| compound | space group | case | method | remark | result |
|---|---|---|---|---|---|
| gamma-sodium aluminate | - | at 600 K | r2SCAN | - | lattice thermal conductivity along the a axis within a single 100 nm grain 2.1 W m⁻¹ K⁻¹; b-axis lattice thermal conductivity of a single 100 nm grain 2.1 W m⁻¹ K⁻¹; lattice thermal conductivity κL of an individual 100 nm crystallite along the c axis 3.0 W m⁻¹ K⁻¹ |
| Ho2SiO4Se | Pbcm | at 600 K | r2SCAN | - | lattice thermal conductivity along the a axis within a single 100 nm grain 1.2 W m⁻¹ K⁻¹; b-axis lattice thermal conductivity of a single 100 nm grain 1.9 W m⁻¹ K⁻¹; lattice thermal conductivity κL of an individual 100 nm crystallite along the c axis 1.2 W m⁻¹ K⁻¹ |
| Ca2Sb | No. 139 | at 600 K | r2SCAN+rVV10 | - | lattice thermal conductivity along the a axis within a single 100 nm grain 1.7 W m⁻¹ K⁻¹; b-axis lattice thermal conductivity of a single 100 nm grain 1.7 W m⁻¹ K⁻¹; lattice thermal conductivity κL of an individual 100 nm crystallite along the c axis 1.1 W m⁻¹ K⁻¹ |
| RbLuSe2 | R-3m | at 600 K | r2SCAN+rVV10 | - | lattice thermal conductivity along the a axis within a single 100 nm grain 1.6 W m⁻¹ K⁻¹; b-axis lattice thermal conductivity of a single 100 nm grain 1.6 W m⁻¹ K⁻¹; lattice thermal conductivity κL of an individual 100 nm crystallite along the c axis 0.91 W m⁻¹ K⁻¹ |
| NaYP2O7 | P21 | at 300 K | r2SCAN | - | b-axis lattice thermal conductivity of a single 100 nm grain 1.1 W m⁻¹ K⁻¹ |
| Co2MgSbO6 | No. 146 | at 300 K | r2SCAN+U | - | lattice thermal conductivity along the a axis within a single 100 nm grain 8.3 W m⁻¹ K⁻¹; b-axis lattice thermal conductivity of a single 100 nm grain 8.3 W m⁻¹ K⁻¹; lattice thermal conductivity κL of an individual 100 nm crystallite along the c axis 5.4 W m⁻¹ K⁻¹ |
| SrAu2O4 | I41/a | at 300 K | r2SCAN | - | lattice thermal conductivity along the a axis within a single 100 nm grain 7.4 W m⁻¹ K⁻¹; b-axis lattice thermal conductivity of a single 100 nm grain 7.4 W m⁻¹ K⁻¹; lattice thermal conductivity κL of an individual 100 nm crystallite along the c axis 8.9 W m⁻¹ K⁻¹ |
| Na2C2O4 | P21/c | at 300 K | r2SCAN | - | lattice thermal conductivity κL of an individual 100 nm crystallite along the c axis 1.4 W m⁻¹ K⁻¹ |
| ZnCoF6 | R-3 | at 300 K | r2SCAN+U | - | lattice thermal conductivity along the a axis within a single 100 nm grain 3.8 W m⁻¹ K⁻¹; b-axis lattice thermal conductivity of a single 100 nm grain 3.8 W m⁻¹ K⁻¹; lattice thermal conductivity κL of an individual 100 nm crystallite along the c axis 5.0 W m⁻¹ K⁻¹ |
| CeTeCl | No. 129 | at 300 K | r2SCAN+rVV10 | - | lattice thermal conductivity along the a axis within a single 100 nm grain 3.5 W m⁻¹ K⁻¹; b-axis lattice thermal conductivity of a single 100 nm grain 3.5 W m⁻¹ K⁻¹; lattice thermal conductivity κL of an individual 100 nm crystallite along the c axis 2.3 W m⁻¹ K⁻¹ |
| HfS2 | P21/m | at 600 K | r2SCAN | - | lattice thermal conductivity along the a axis within a single 100 nm grain 2.0 W m⁻¹ K⁻¹; b-axis lattice thermal conductivity of a single 100 nm grain 3.3 W m⁻¹ K⁻¹; lattice thermal conductivity κL of an individual 100 nm crystallite along the c axis 3.6 W m⁻¹ K⁻¹ |
| Sn3FeCu2S8 | No. 166 | at 600 K | r2SCAN | - | lattice thermal conductivity along the a axis within a single 100 nm grain 1.4 W m⁻¹ K⁻¹; b-axis lattice thermal conductivity of a single 100 nm grain 1.4 W m⁻¹ K⁻¹; lattice thermal conductivity κL of an individual 100 nm crystallite along the c axis 0.93 W m⁻¹ K⁻¹ |
| MgSrBaSi2O7 | No. 4 | at 300 K | r2SCAN | - | lattice thermal conductivity along the a axis within a single 100 nm grain 1.4 W m⁻¹ K⁻¹; b-axis lattice thermal conductivity of a single 100 nm grain 2.2 W m⁻¹ K⁻¹; lattice thermal conductivity κL of an individual 100 nm crystallite along the c axis 2.2 W m⁻¹ K⁻¹ |
| RuBi2O6 | No. 136 | at 300 K | r2SCAN | metallic, and in good metals electrons carry most of the heat; the lattice part leaves out scattering by electrons, so may be too high | lattice thermal conductivity along the a axis within a single 100 nm grain 2.7 W m⁻¹ K⁻¹; b-axis lattice thermal conductivity of a single 100 nm grain 2.7 W m⁻¹ K⁻¹; lattice thermal conductivity κL of an individual 100 nm crystallite along the c axis 2.8 W m⁻¹ K⁻¹ |
| Mn2TeS6 | No. 12 | at 600 K | r2SCAN+rVV10 | - | lattice thermal conductivity along the a axis within a single 100 nm grain 1.6 W m⁻¹ K⁻¹; b-axis lattice thermal conductivity of a single 100 nm grain 6.0 W m⁻¹ K⁻¹; lattice thermal conductivity κL of an individual 100 nm crystallite along the c axis 1.7 W m⁻¹ K⁻¹ |
| V2SnSrO8 | No. 15 | at 600 K | r2SCAN | - | lattice thermal conductivity along the a axis within a single 100 nm grain 1.0 W m⁻¹ K⁻¹; b-axis lattice thermal conductivity of a single 100 nm grain 1.4 W m⁻¹ K⁻¹; lattice thermal conductivity κL of an individual 100 nm crystallite along the c axis 1.0 W m⁻¹ K⁻¹ |
| C16H6O10Ti2 | No. 98 | at 300 K | r2SCAN+rVV10 | - | lattice thermal conductivity along the a axis within a single 100 nm grain 0.61 W m⁻¹ K⁻¹; b-axis lattice thermal conductivity of a single 100 nm grain 0.61 W m⁻¹ K⁻¹ |
| barium zinc oxysulfide | No. 63 | at 600 K | r2SCAN | - | lattice thermal conductivity along the a axis within a single 100 nm grain 1.4 W m⁻¹ K⁻¹; b-axis lattice thermal conductivity of a single 100 nm grain 0.96 W m⁻¹ K⁻¹; lattice thermal conductivity κL of an individual 100 nm crystallite along the c axis 1.7 W m⁻¹ K⁻¹ |
| NiTa2O6 | P321 | at 600 K | r2SCAN+U | - | lattice thermal conductivity along the a axis within a single 100 nm grain 2.5 W m⁻¹ K⁻¹; b-axis lattice thermal conductivity of a single 100 nm grain 2.5 W m⁻¹ K⁻¹; lattice thermal conductivity κL of an individual 100 nm crystallite along the c axis 3.6 W m⁻¹ K⁻¹ |
| holmium pentaphosphide | No. 11 | at 300 K | r2SCAN | - | lattice thermal conductivity along the a axis within a single 100 nm grain 3.3 W m⁻¹ K⁻¹; b-axis lattice thermal conductivity of a single 100 nm grain 5.2 W m⁻¹ K⁻¹; lattice thermal conductivity κL of an individual 100 nm crystallite along the c axis 4.0 W m⁻¹ K⁻¹ |
| GaMnCu2S4 | No. 121 | at 300 K | r2SCAN | metallic, and in good metals electrons carry most of the heat; the lattice part leaves out scattering by electrons, so may be too high | lattice thermal conductivity along the a axis within a single 100 nm grain 5.1 W m⁻¹ K⁻¹; b-axis lattice thermal conductivity of a single 100 nm grain 5.1 W m⁻¹ K⁻¹; lattice thermal conductivity κL of an individual 100 nm crystallite along the c axis 4.9 W m⁻¹ K⁻¹ |
| ZrPd2O6 | No. 162 | at 300 K | r2SCAN | - | lattice thermal conductivity along the a axis within a single 100 nm grain 14 W m⁻¹ K⁻¹; b-axis lattice thermal conductivity of a single 100 nm grain 14 W m⁻¹ K⁻¹; lattice thermal conductivity κL of an individual 100 nm crystallite along the c axis 10 W m⁻¹ K⁻¹ |
| BiAlNi2Zr2 | No. 122 | at 300 K | r2SCAN | - | lattice thermal conductivity along the a axis within a single 100 nm grain 5.3 W m⁻¹ K⁻¹; b-axis lattice thermal conductivity of a single 100 nm grain 5.3 W m⁻¹ K⁻¹; lattice thermal conductivity κL of an individual 100 nm crystallite along the c axis 3.9 W m⁻¹ K⁻¹ |
| BaIn2Se2S2 | Cccm | at 600 K | r2SCAN+rVV10 | - | lattice thermal conductivity along the a axis within a single 100 nm grain 1.3 W m⁻¹ K⁻¹; b-axis lattice thermal conductivity of a single 100 nm grain 0.81 W m⁻¹ K⁻¹; lattice thermal conductivity κL of an individual 100 nm crystallite along the c axis 0.77 W m⁻¹ K⁻¹ |